First-principles data

We ran PBEsol, quasi-harmonic to first order, at constant pressure, with the electrons' part, if any on Ca2MgN3Ni3 (No. 131) and found that its heat capacity at constant pressure at 300 K by PBEsol is 186.3 J/(mol K).
We ran PET-MAD, harmonic, on a structure that the potential relaxed and DFT didn't on BiHfHg (No. 129) and found that its ratio of the lowest phonon gap's upper edge to its lower (1 if there is no gap) by a learned potential is 1, its zero-point energy by a learned potential is 14.8 meV per atom and its vibrational entropy at 298 K by a learned potential is 153.3 J/(mol K).
We ran r²SCAN+rVV10, harmonic on ordered Zr0.5Ti0.5Te2 (No. 164) and found that its ratio of the lowest phonon gap's upper edge to its lower (1 if there is no gap) by r2SCAN is 1, its zero-point energy by r2SCAN is 22.6 meV per atom, its vibrational entropy at 298 K by r2SCAN is 122.1 J/(mol K) and its harmonic heat capacity at 298 K by r2SCAN is 72.3 J/(mol K).
We ran PBEsol, harmonic, at constant volume on Cs2F6HgZn (No. 225) and found that its harmonic heat capacity at 298 K by PBEsol is 233 J/(mol K).
We ran r²SCAN, harmonic on As4BaCu2 (No. 139) (element: Ba) and found that its ratio of the lowest phonon gap's upper edge to its lower (1 if there is no gap) by r2SCAN is 1.03, its zero-point energy by r2SCAN is 24.1 meV per atom, its vibrational entropy at 298 K by r2SCAN is 297.5 J/(mol K), its harmonic heat capacity at 298 K by r2SCAN is 167.3 J/(mol K), its mean frequency of Ba's vibrations by r2SCAN is 48 cm⁻¹ and its root-mean-square displacement of Ba along one axis at 298 K by r2SCAN is 0.183 Å.
We ran PBEsol+DMFT at 600 K on CdI2-type CoO2 (double counting: following, kelvin: 600) and found that its magnetic ions' share of the states at the poorer edge of the gap by DMFT, taken as 0 if there is no gap or a wide band sets it is 0.0 % and its electronic heat capacity coefficient by DMFT is 18.9 mJ/(mol K²).
We ran PET-MAD, harmonic (on a structure that the potential relaxed and DFT didn't) on Na2O5Zn4 (No. 12) and found that its ratio of the lowest phonon gap's upper edge to its lower (1 if there is no gap) by a learned potential is 1.04, its zero-point energy by a learned potential is 53.8 meV per atom, its vibrational entropy at 298 K by a learned potential is 258 J/(mol K) and its harmonic heat capacity at 298 K by a learned potential is 228 J/(mol K).
When Cu2Mo3Nb7Ti6 (No. 99) is calculated with PET-MAD, harmonic, on a structure that the potential relaxed and DFT didn't, the ratio of the lowest phonon gap's upper edge to its lower (1 if there is no gap) by a learned potential is 1, the zero-point energy by a learned potential is 29.2 meV per atom and the vibrational entropy at 298 K by a learned potential is 616 J/(mol K).
When S4TaY (No. 13) is calculated with PBEsol, the lowest optical phonon at the zone centre (negative if imaginary) is 75.59 cm⁻¹, the mean linear thermal expansion coefficient at 300 K is 7.767 10⁻⁶/K, the mean Grüneisen parameter at 300 K is 1.050, the heat capacity at constant pressure at 300 K is 136.56 J/(mol K) and the entropy at 298.15 K is 179.94 J/(mol K).
When Al2CaSi2 (No. 164) is calculated with PBEsol with the coupling to phonons, the Sommerfeld coefficient γ is 2.16 mJ/(mol K²). Experimentally, Al2CaSi2 (P-3m1) has a Sommerfeld coefficient of 0.52 mJ/(mol K²) (Al2CaSi2 type, relaxation calorimetry).
We ran PET-MAD, harmonic (on a structure that the potential relaxed and DFT didn't) on BaMg2P2 (I4/mmm) (element: Ba) and found that its ratio of the lowest phonon gap's upper edge to its lower (1 if there is no gap) by a learned potential is 1, its zero-point energy by a learned potential is 38.7 meV per atom, its vibrational entropy at 298 K by a learned potential is 153.5 J/(mol K), its harmonic heat capacity at 298 K by a learned potential is 113.0 J/(mol K), its mean frequency of Ba's vibrations by a learned potential is 61 cm⁻¹ and its root-mean-square displacement of Ba along one axis at 298 K by a learned potential is 0.139 Å.
We ran PBEsol, quasi-harmonic to first order, at constant pressure, with the electrons' part, if any on B4C4LaY (No. 83) and found that its heat capacity at constant pressure at 300 K by PBEsol is 147 J/(mol K).